{"formula": "monoclinic MgBe2F6", "sg": "C2", "xc": "HSEsol", "cell volume V (Z = 2) [Å³]": 240.5}
{"formula": "cubic Cr4Ir7Ge6", "sg": "Im-3m", "xc": "DFT-PBE", "conventional cell volume [Å³]": 521.2, "number of formula units Z": 2}
{"formula": "tetragonal CdZn4Te5", "sg": "I-4m2", "xc": "DFT-PBE", "volume of the conventional unit cell [Å³]": 616.1, "number of formula units Z": 2}
{"formula": "orthorhombic ZnSc2In", "sg": "Cmcm", "xc": "HSEsol", "cell volume V [Å³]": 320.1, "number of formula units Z": 4}
{"formula": "monoclinic Li2ZnSiS2Se2", "sg": "C2", "xc": "DFT-PBEsol", "unit cell volume [Å³]": 324.9, "number of atoms in the cell": 16, "volume per atom [Å³]": 20.30}
{"formula": "stannite-type Cu2ZnGeTe4", "xc": "DFT-HSE06", "unit cell volume (16 atoms) [Å³]": 440.0}
{"formula": "tetragonal polonium tetrachloride (PoCl4)", "sg": "I4_1/amd", "xc": "r2SCAN+rVV10", "conventional cell volume (Z = 4) [Å³]": 508.4}
{"formula": "YZnGe", "sg": "P63/mmc", "xc": "DFT-r2SCAN", "cell volume V (12 atoms) [Å³]": 241.4}